{"compound": "WOI2Br2", "space_group": "C2/m, #12", "method": "HSE06 hybrid DFT", "computed least direct gap [eV]": 0.42, "computed band gap with spin-orbit coupling [eV]": 0.14, "computed least direct gap with spin-orbit coupling [eV]": 0.17}
{"compound": "CsBrF4", "space_group": "C2/c, #15", "method": "r2SCAN shifted to the HSE06 gap", "refractive index at 589 nm (along c)": 1.55, "refractive index at 589 nm (along b)": 1.59, "refractive index at 589 nm (perpendicular to the bc plane)": 1.72}
{"compound": "BaYb2CuO5", "space_group": "Pnma", "method": "r2SCAN meta-GGA", "electron mass (along b) [m_e]": 16, "electron mass (along c) [m_e]": 34}
{"compound": "Hg5SSeTe3", "space_group": "R3m, #160", "system": "+2% uniaxial strain along [0001]", "method": "Stillinger-Weber (force field)", "lowest optical phonon at the zone centre (negative if imaginary) [cm⁻¹]": 22.74}
{"compound": "MnPdCu4", "space_group": "C2/m, #12", "method": "r2SCAN + SOC", "spin magnetisation [T]": 0.69}
{"compound": "K2UO4", "space_group": "I4/mmm, #139", "system": "Np_{U} center, 1 in 5", "method": "DFT (PBEsol)", "lattice constant a [Å]": 4.312, "lattice constant c [Å]": 13.16, "mean distance from the doped site to its 6 nearest neighbours [Å]": 2.067, "change in volume per atom [%]": -0.392}
{"compound": "MnPt2Ag", "space_group": "P4/mmm", "method": "r2SCAN meta-GGA", "largest spin moment within a sphere [μB]": 3.96}
{"compound": "ScAuZn3", "space_group": "Imm2", "method": "r2SCAN meta-GGA", "permittivity at 633 nm (ε1)": -3.4, "permittivity at 633 nm (ε2)": 20}
{"compound": "La(SeO3)2", "space_group": "P21/c, #14", "method": "r2SCAN meta-GGA", "electron mass (along b) [m_e]": 8.5, "electron mass (along c) [m_e]": 15}
{"compound": "Zr2AlC", "space_group": "P63/mmc", "system": "on the lattice of Nb2AlC", "method": "r2SCAN meta-GGA", "lowest optical phonon at the zone centre (negative if imaginary) [cm⁻¹]": 83.69}
{"compound": "Sm(IO3)3", "space_group": "P21/c, #14", "system": "O_{i} center", "method": "HSE06 hybrid DFT", "remark": "further charges may be stable; 4f levels left out", "transition level above valence band (+2/0) [eV]": 1.63, "transition level below conduction band (+2/0) [eV]": 3.36, "transition level above valence band (0/-2) [eV]": 2.78, "transition level below conduction band (0/-2) [eV]": 2.21}
{"compound": "BaAg2SiSe2S2", "space_group": "C2, #5", "method": "HSE06 + SOC", "undoped Seebeck coefficient (best conducting, 900 K) [μV/K]": -233, "undoped Seebeck coefficient (second, 900 K) [μV/K]": -166, "undoped Seebeck coefficient (third, 900 K) [μV/K]": -185}
{"compound": "CuZnRhO3 (11-20) surface", "space_group": "R3m, #160", "method": "r2SCAN meta-GGA", "surface energy [J/m²]": 1.42}
{"compound": "Li2CoP4O12", "space_group": "C2/c, #15", "method": "r2SCAN+U", "quadrupole coupling size (Co) [MHz]": 99.6, "highest NQR line (Co) [MHz]": 21.1}
{"compound": "amorphous TiO2", "system": "Si on Ti's site", "method": "HSE06 hybrid DFT", "remark": "this method failed its lab check; a learned potential made the glass; the carrier often lies away from the defect", "standard deviation over sites of the transition level above valence band (0/-1) [eV]": 0.08, "standard deviation over sites of the transition level above valence band (-1/-2) [eV]": 0.07}
{"compound": "C5H4O2", "space_group": "Pna21, #33", "method": "r2SCAN+rVV10", "energy above hull [meV/atom]": 294, "cohesive energy [eV/atom]": 5.16, "density [g/cm³]": 1.53}